Within HSE06 hybrid DFT, cubic KNaVF6 (space group F-43m) (remark: another spin order may be lower) is found to have a net magnetic moment of 1.00 μB per formula unit.